Calculated properties

formula; space group; functional; remark; result
Mn3Ni7Ge2; I4/mmm; r2SCAN; -; "elastic stiffness constant C11 248 GPa; elastic stiffness constant C12 119 GPa; elastic stiffness constant C13 154 GPa; elastic stiffness constant C33 219 GPa; elastic stiffness constant C44 111 GPa; elastic stiffness constant C66 100 GPa"
LiSrCoF6; P21/c; r2SCAN+U; -; elastic stiffness constant C46 -8.0 GPa
Na2PbO2; Pbcn; r2SCAN; -; "elastic stiffness constant C44 27.7 GPa; elastic stiffness constant C55 6.4 GPa; elastic stiffness constant C66 7.9 GPa"
CuGa4Al; I4/mcm; r2SCAN; -; "elastic stiffness constant C11 136 GPa; elastic stiffness constant C12 41.8 GPa; elastic stiffness constant C13 55.0 GPa; elastic stiffness constant C33 157 GPa; elastic stiffness constant C44 26.7 GPa; elastic stiffness constant C66 31.8 GPa"
double perovskite Sr2YMoO6; -; r2SCAN+U; -; "elastic stiffness constant C44 66.6 GPa; elastic stiffness constant C55 68.8 GPa; elastic stiffness constant C66 90.0 GPa; elastic stiffness constant C15 -0.8 GPa; elastic stiffness constant C25 1.0 GPa; elastic stiffness constant C35 5.2 GPa"
Sc4FeIn; C2/c; r2SCAN; elastically unstable; "elastic stiffness constant C11 115 GPa; elastic stiffness constant C12 21.4 GPa; elastic stiffness constant C13 41.0 GPa; elastic stiffness constant C22 88.5 GPa; elastic stiffness constant C23 43.3 GPa; elastic stiffness constant C33 93.8 GPa"
BaYCuTe3; Cmcm; r2SCAN+rVV10; -; "elastic stiffness constant C44 8.6 GPa; elastic stiffness constant C55 24.7 GPa; elastic stiffness constant C66 35.8 GPa"
alpha-CsSO2F; Pnma; r2SCAN; -; "elastic stiffness constant C11 19.1 GPa; elastic stiffness constant C12 13.5 GPa; elastic stiffness constant C13 11.1 GPa; elastic stiffness constant C22 28.3 GPa; elastic stiffness constant C23 12.4 GPa; elastic stiffness constant C33 26.1 GPa"
Sr6Te3SeS2; C2/m; r2SCAN+rVV10; -; "elastic stiffness constant C11 77.3 GPa; elastic stiffness constant C12 22.2 GPa; elastic stiffness constant C13 29.4 GPa; elastic stiffness constant C22 77.3 GPa; elastic stiffness constant C23 29.5 GPa; elastic stiffness constant C33 70.4 GPa"
Ba3CuAg; C2/m; r2SCAN+rVV10; -; elastic stiffness constant C46 0.0 GPa
Sc6PdTe2; P-62m; r2SCAN; -; "elastic stiffness constant C11 120 GPa; elastic stiffness constant C12 73.6 GPa; elastic stiffness constant C13 49.6 GPa; elastic stiffness constant C33 118 GPa; elastic stiffness constant C44 53.9 GPa"
WNiRh; Imm2; r2SCAN; -; "elastic stiffness constant C44 175 GPa; elastic stiffness constant C55 73.9 GPa; elastic stiffness constant C66 171 GPa"
Pt5Sb; Cmmm; r2SCAN; -; "elastic stiffness constant C11 256 GPa; elastic stiffness constant C12 228 GPa; elastic stiffness constant C13 209 GPa; elastic stiffness constant C22 254 GPa; elastic stiffness constant C23 194 GPa; elastic stiffness constant C33 270 GPa"
ZrCr6Ge6; Amm2; r2SCAN; -; "elastic stiffness constant C44 87.5 GPa; elastic stiffness constant C55 87.6 GPa; elastic stiffness constant C66 89.2 GPa"
CuNi(CN)4; Cmcm; r2SCAN+rVV10; -; "elastic stiffness constant C11 327 GPa; elastic stiffness constant C12 69.8 GPa; elastic stiffness constant C13 4.8 GPa; elastic stiffness constant C22 298 GPa; elastic stiffness constant C23 10.7 GPa; elastic stiffness constant C33 23.5 GPa"
monoclinic Ba2MgSi2O7; -; r2SCAN; -; "elastic stiffness constant C11 159 GPa; elastic stiffness constant C12 50.5 GPa; elastic stiffness constant C13 59.5 GPa; elastic stiffness constant C22 128 GPa; elastic stiffness constant C23 49.3 GPa; elastic stiffness constant C33 142 GPa"
ordered MgSn0.5Ge0.5P2; I-4; r2SCAN; -; elastic stiffness constant C16 0.5 GPa
Ca2Au4Zn5; Fmmm; r2SCAN; -; "elastic stiffness constant C11 117 GPa; elastic stiffness constant C12 56.2 GPa; elastic stiffness constant C13 76.3 GPa; elastic stiffness constant C22 106 GPa; elastic stiffness constant C23 69.5 GPa; elastic stiffness constant C33 146 GPa"
Ba2ZnReO6; Fm-3m; r2SCAN; -; "elastic stiffness constant C11 201 GPa; elastic stiffness constant C12 118 GPa; elastic stiffness constant C44 65.1 GPa"
ZrRhCuIn; F-43m; r2SCAN; -; "elastic stiffness constant C11 189 GPa; elastic stiffness constant C12 136 GPa; elastic stiffness constant C44 64.0 GPa"
Sr2ScWO6; R-3; r2SCAN+U; -; elastic stiffness constant C15 -6.7 GPa
La3Ni2Si2; Immm; r2SCAN; -; "elastic stiffness constant C11 115 GPa; elastic stiffness constant C12 40.7 GPa; elastic stiffness constant C13 49.3 GPa; elastic stiffness constant C22 119 GPa; elastic stiffness constant C23 55.9 GPa; elastic stiffness constant C33 96.9 GPa"
EuPdTl2; Cmcm; r2SCAN; -; "elastic stiffness constant C44 19.3 GPa; elastic stiffness constant C55 40.9 GPa; elastic stiffness constant C66 12.2 GPa"
NbWTe4; Cm; r2SCAN+rVV10; -; "elastic stiffness constant C11 51.1 GPa; elastic stiffness constant C12 30.5 GPa; elastic stiffness constant C13 31.0 GPa; elastic stiffness constant C22 121 GPa; elastic stiffness constant C23 36.7 GPa; elastic stiffness constant C33 126 GPa"
SrGa2(SeO3)4; P-1; r2SCAN; -; "elastic stiffness constant C44 35.8 GPa; elastic stiffness constant C55 37.0 GPa; elastic stiffness constant C66 34.5 GPa; elastic stiffness constant C14 -5.2 GPa; elastic stiffness constant C15 2.7 GPa; elastic stiffness constant C16 10.8 GPa"
Rh2Si; Pnma; r2SCAN; -; "elastic stiffness constant C44 96.2 GPa; elastic stiffness constant C55 88.2 GPa; elastic stiffness constant C66 137 GPa"
NiP2O7; R-3; r2SCAN+U; -; elastic stiffness constant C15 1.7 GPa
AgZn2GaS4; I-42m; r2SCAN; -; "elastic stiffness constant C11 99.3 GPa; elastic stiffness constant C12 63.0 GPa; elastic stiffness constant C13 63.4 GPa; elastic stiffness constant C33 95.0 GPa; elastic stiffness constant C44 38.2 GPa; elastic stiffness constant C66 40.6 GPa"
TiCrSi4; P2; r2SCAN; -; elastic stiffness constant C46 -0.8 GPa
CaPdBi2; Cmcm; r2SCAN+rVV10; -; "elastic stiffness constant C11 82.9 GPa; elastic stiffness constant C12 51.5 GPa; elastic stiffness constant C13 51.9 GPa; elastic stiffness constant C22 107 GPa; elastic stiffness constant C23 47.1 GPa; elastic stiffness constant C33 102 GPa"
W2Co3Ir3; Pm; r2SCAN; -; "elastic stiffness constant C11 522 GPa; elastic stiffness constant C12 162 GPa; elastic stiffness constant C13 196 GPa; elastic stiffness constant C22 553 GPa; elastic stiffness constant C23 163 GPa; elastic stiffness constant C33 528 GPa"
La4SnSbO; Cmcm; r2SCAN+rVV10; -; "elastic stiffness constant C44 26.1 GPa; elastic stiffness constant C55 31.9 GPa; elastic stiffness constant C66 26.0 GPa"